According to rev-vdW-DF2, full-Heusler Ru2TiSn has a unit-cell volume (16 atoms) of 245.1 Å³. According to DFT (PBEsol), KRbLa2O4 [P-6m2] has a unit cell volume of 150.1 Å³ and a number of atoms in the cell of 8. At the DFT (r2SCAN) level, YSc2InN [P4/mmm] shows a conventional cell volume (5 atoms) of 96.30 Å³ and a volume per atom of 19.26 Å³. At the DFT (r2SCAN) level, URuB4 [Cmmm] shows a unit cell volume (Z = 4) of 245.0 Å³.